DFT (r2SCAN) predicts that YTiB4 (Pmmm) (1:1 superlattice) has an average distance d_avg from Ti to the 12 nearest atoms of 2.503 Å.